DFT results

Compound, Symmetry, Method, (1/ρ)(dρ/dT) at 300 K [% per K], ρ(77 K) [micro-ohm cm], "ρ_wire (8 nm, 300 K, best of three axes) [micro-ohm cm]", Current-weighted MFP at 300 K [nm], Drude lifetime τD at T = 300 K [fs], κel at 300 K from the Wiedemann–Franz relation [W m⁻¹ K⁻¹]
Y4PdGa12, Im-3m, r2SCAN, 0.36, 4.6, 57, 11, 14, 27